First-principles data

When FeCrF7 (Imma, #74) is calculated with r²SCAN+U, the volume of the unit cell is 495.4 Å³ and the number of atoms in the cell is 36.
We ran DFT (r2SCAN) on rhombohedral Bi (R-3m, #166) and found that its unit cell volume (hexagonal axes) is 220.1 Å³ and its number of atoms in the cell is 6.
When Ba3GeAlSn2 (Imm2, #44) is calculated with hybrid DFT (HSE06), the conventional cell volume (14 atoms) is 489.8 Å³.
When Ti2CoPd (P4/mmm, #123) is calculated with optB88-vdW, the cell volume V (4 atoms) is 56.89 Å³.
When yavapaiite-type BaZrP2O8 is calculated with rMS-RPBEl, the unit-cell volume is 379.3 Å³ and the number of formula units Z is 2.
When La3SbN (Pm-3m, #221) is calculated with DFT (r2SCAN), the conventional cell volume is 131.0 Å³, the number of formula units Z is 1 and the volume per atom is 26.20 Å³.
When Pb3ZrSn2O9 (Cm, #8) is calculated with DFT-PBEsol, the conventional cell volume (30 atoms) is 421.6 Å³.
We ran DFT (r2SCAN) on Li2CuSn (F-43m) and found that its cell volume is 245.0 Å³ and its number of atoms in the cell is 16.
When HfTa3Si2 (Fmm2, #42) is calculated with PET-OMat-S (machine-learned potential), the unit-cell volume (Z = 4) is 401.1 Å³.
We ran SCAN on In5GaAs6 (P-4m2, #115) and found that its cell volume V is 327.8 Å³ and its number of formula units Z is 1.
We ran r²SCAN+rVV10 on Cs2ReIBr5 (I4mm, #107) and found that its unit cell volume is 629.5 Å³ and its number of formula units Z is 2.
We ran SevenNet-l3i5 (machine-learned potential) on Nb5Fe (C2/m, #12) and found that its volume of the unit cell (Z = 2) is 207.1 Å³.
We ran hybrid DFT (HSE06) on Cu3PTe4 (P-43m, #215) and found that its conventional cell volume (Z = 1) is 206.8 Å³ and its volume per atom is 25.85 Å³.
When In2GaSb3 (Imm2, #44) is calculated with DFT (r2SCAN), the unit cell volume is 395.8 Å³, the number of atoms in the cell is 12 and the volume per atom is 32.98 Å³.
We ran DFT (r2SCAN) on BaBiSnF7 (R-3, #148) and found that its unit cell volume (hexagonal axes, Z = 18) is 3080 Å³.
We ran r²SCAN+rVV10 on CaHg3Br8 (R-3m, #166) and found that its conventional cell volume (hexagonal axes) is 1084 Å³ and its number of formula units Z is 3.